We ran PET-OMat-S (machine-learned potential) on Ga<sub>3</sub>AlSb<sub>2</sub>As<sub>2</sub> in P3m1 and found that its unit cell volume (8 atoms) is 215.9 Å³ and its volume per atom is 26.99 Å³.

When cubic double perovskite Pb<sub>2</sub>LuNbO<sub>6</sub> is calculated with PBE, the volume of the conventional unit cell is 585.0 Å³ and the number of atoms in the cell is 40.

When Rh<sub>5</sub>Ge<sub>3</sub> in P6<sub>3</sub>/mcm is calculated with r2SCAN, the cell volume (Z = 2) is 236.5 Å³ and the volume per atom is 14.78 Å³.

When gamma′-trinickel aluminide in Pm-3m is calculated with PBEsol, the conventional cell volume is 43.57 Å³ and the number of formula units Z is 1.

We ran r2SCAN on W2TeSe3 in P63/mmc and found that its volume of the unit cell is 557.5 Å³ and its number of formula units Z is 4.

When BaMgPd<sub>2</sub>In<sub>2</sub> in P-3m1 is calculated with PET-OMAD-S (machine-learned potential), the unit cell volume (6 atoms) is 144.6 Å³ and the volume per atom is 24.11 Å³.

When W<sub>2</sub>O<sub>3</sub> (tungsten(III) oxide) in R-3c is calculated with r2SCAN, the unit-cell volume (hexagonal axes) is 317.1 Å³, the number of formula units Z is 6 and the volume per atom is 10.57 Å³.

We ran MACE-MPA-0 (machine-learned potential) on K3LiO2 in Pn-3m and found that its volume of the unit cell is 243.0 Å³ and its number of formula units Z is 2.

We ran r2SCAN on Ca<sub>4</sub>Au<sub>4</sub>As<sub>3</sub>P in Fmm2 and found that its cell volume V is 1071 Å³ and its number of formula units Z is 4.

When Fe<sub>3</sub>Al<sub>5</sub> in Cmmm is calculated with PBEsol, the cell volume (Z = 2) is 198.4 Å³.

When TiSnPtSe<sub>6</sub> in P3m1 is calculated with optB88-vdW, the unit cell volume (Z = 1) is 212.6 Å³ and the volume per atom is 23.63 Å³.

We ran r2SCAN on SrCo3Si2 in P6/mmm and found that its unit cell volume is 85.74 Å³ and its number of atoms in the cell is 6.

We ran r2SCAN+rVV10 on TiTeSe4 in C2/m and found that its conventional cell volume is 307.1 Å³ and its number of formula units Z is 2.

We ran LDA on NaZnHI<sub>2</sub> in Pmmm and found that its volume of the conventional unit cell is 115.6 Å³, its number of atoms in the cell is 5 and its volume per atom is 23.13 Å³.

When ZrTiSiGe in Pmmm is calculated with PBE, the unit cell volume is 69.33 Å³, the number of atoms in the cell is 4 and the volume per atom is 17.33 Å³.

When Ta<sub>2</sub>WSi<sub>6</sub> in C222 is calculated with HSE06, the cell volume is 252.3 Å³ and the number of atoms in the cell is 18.

When CoNi in Imma is calculated with MACE-MPA-0 (machine-learned potential), the volume of the unit cell is 175.4 Å³, the number of formula units Z is 8 and the volume per atom is 10.96 Å³.

We ran SevenNet-0 (machine-learned potential) on ordered Sn<sub>0.1</sub>Ge<sub>0.9</sub> in R3m and found that its unit cell volume (hexagonal axes, 30 atoms) is 750.3 Å³ and its volume per atom is 25.01 Å³.

When SrCaFeSnO<sub>6</sub> in F-43m is calculated with BEEF-vdW, the unit-cell volume is 507.4 Å³ and the number of atoms in the cell is 40.

We ran r2SCAN+rVV10 on Ce2At3Br3 in P-6 and found that its unit-cell volume is 284.5 Å³ and its number of formula units Z is 1.

We ran optB88-vdW on Sn<sub>2</sub>NbTe<sub>2</sub> in I4/mmm and found that its unit-cell volume (10 atoms) is 274.5 Å³ and its volume per atom is 27.45 Å³.

We ran r2SCAN+rVV10 on cubic scandium oxide and found that its conventional cell volume (80 atoms) is 945.6 Å³.

When rhombohedral NdSn₄Sb₅ in No. 166 is calculated with r2SCAN+rVV10, the unit-cell volume (hexagonal axes, Z = 3) is 888.0 Å³.

We ran rev-vdW-DF2 on BaNb<sub>2</sub>O<sub>6</sub> (barium metaniobate) in P-31m and found that its unit cell volume (Z = 1) is 140.0 Å³ and its volume per atom is 15.55 Å³.